Calculated properties

Within r2SCAN, Y3RuZn8 (R3m) is found to have a Re ε_r at 633 nm wavelength of -2.5 and an absorptive part ε_2 of the complex permittivity for 633 nm light of 20.
LiCuGa2Se4 (I-42m) (ε_[100] = -0.5%, uniaxial) was studied in PET-OMAD-S (machine-learned potential) (remark: without LO-TO splitting), where its ω_max(Γ) equals 386 cm^-1.